Computed values

## WNb$_{6}$Ta$_{2}$ (space group P-1)
r2SCAN results
incompressibility: 193 GPa

## Bi$_{3}$AsTe$_{3}$ (space group P2$_{1}$/m)
r²SCAN+rVV10 results
m$_{h}$* along b: 0.46 mₑ
m* of holes at 12° from the a-axis: 0.64 mₑ
m$_{h}$ at 12° to the (001) plane normal: 1.3 mₑ

## Rh5CuAl4 (space group P4/mmm)
PBEsol results
min. optical phonon freq. at Γ (imag. as negative): 75.97 cm⁻¹
basal-plane resistivity due to electron-phonon scattering at 300 K: 7.860 μΩ cm
c-axis resistivity due to electron-phonon scattering at 300 K: 10.89 μΩ cm
total EPC strength λ: 0.135
electronic mean free path at T = 300 K: 25.39 nm

## Zn$_{9}$Ca$_{3}$Si$_{2}$ (space group Immm)
r2SCAN results
L* value: 83
a* (CIELAB colour): 0.00
b* value: 2
chroma (C*$_{ab}$): 2